* trigonal MgZn$_2$O$_3$ (P$\bar{3}$m1, No. 164): GGA-PBEsol volume of the conventional unit cell (12 atoms) 115.4 Å³
* cubic Mo$_6$GaGe (Pm$\bar{3}$, No. 200): GGA-PBEsol unit cell volume (Z = 1) 118.5 Å³
* trigonal BaSbAsO$_6$ (P$\bar{3}$1m, No. 162): GGA-PBEsol unit cell volume (Z = 2) 267.2 Å³
* monoclinic AlSnTe (C2/m, No. 12): rVV10 unit-cell volume (Z = 4) 405.4 Å³, volume per atom 33.78 Å³
* rhombohedral Li$_3$CrO$_2$F$_2$ (R$\bar{3}$m, No. 166): r2SCAN+U volume of the unit cell (hexagonal axes) 201.6 Å³, number of atoms in the cell 24, volume per atom 8.400 Å³
* monoclinic In$_2$SnI$_4$ (C2/m, No. 12): PET-OMat-S (machine-learned potential) volume of the conventional unit cell (Z = 2) 657.3 Å³
* tetragonal BaCoSi (P4/nmm, No. 129): r2SCAN meta-GGA unit cell volume 155.3 Å³, number of formula units Z 2
* orthorhombic NdTiTaO$_6$ (Pna2$_1$, No. 33): r2SCAN meta-GGA volume of the unit cell (Z = 4) 441.7 Å³
* cubic AcP (Fm$\bar{3}$m, No. 225): HSE06 hybrid DFT unit cell volume (Z = 4) 249.0 Å³
* orthorhombic FeAt$_2$ (Ibam, No. 72): r2SCAN+rVV10 cell volume V (12 atoms) 457.2 Å³
* tetragonal Li$_2$PdSn$_2$ (I4$_1$/amd, No. 141): r2SCAN meta-GGA unit-cell volume (Z = 4) 392.4 Å³, volume per atom 19.62 Å³
* monoclinic Ti$_3$NbNi$_2$Al$_6$ (P2/m, No. 10): GGA-PBE cell volume (Z = 1) 180.4 Å³, volume per atom 15.03 Å³